Calculations on orthorhombic ordered Ba<sub>0.5</sub>Ca<sub>0.5</sub>O [#62] with r2SCAN yield an electric field gradient V<sub>zz</sub> at Ba of 7.19 ×10²¹ V/m², a η<sub>Q</sub>(Ba) of 0.06, an abs(C<sub>Q</sub>) for Ba of 41.0 MHz, a highest Ba NQR frequency of 20.5 MHz, an electric field gradient V<sub>zz</sub> at Ca of 2.47 ×10²¹ V/m² and a η<sub>Q</sub>(Ca) of 0.69. With r2SCAN+rVV10, we obtain for monoclinic hafnium sulfide (HfS<sub>3</sub>) [#11] an electric field gradient V<sub>zz</sub> at Hf of -2.72 ×10²¹ V/m², a η<sub>Q</sub>(Hf) of 0.05, an abs(C<sub>Q</sub>) for Hf of 221 MHz and a highest Hf NQR frequency of 47.4 MHz. Calculations on triclinic C<sub>10</sub>H<sub>8</sub>CoN<sub>6</sub>O<sub>4</sub>S<sub>2</sub> [#2] with r2SCAN+rVV10 yield an electric field gradient V<sub>zz</sub> at Co of -15.4 ×10²¹ V/m², a η<sub>Q</sub>(Co) of 0.52, an abs(C<sub>Q</sub>) for Co of 156 MHz, a highest Co NQR frequency of 32.5 MHz, an electric field gradient V<sub>zz</sub> at S of 20.3 ×10²¹ V/m² and a η<sub>Q</sub>(S) of 0.09. Calculations on monoclinic intermetallic TaW<sub>5</sub> [#12] with r2SCAN yield an electric field gradient V<sub>zz</sub> at Ta of -4.22 ×10²¹ V/m², a η<sub>Q</sub>(Ta) of 0.57, an abs(C<sub>Q</sub>) for Ta of 323 MHz and a highest Ta NQR frequency of 66.9 MHz.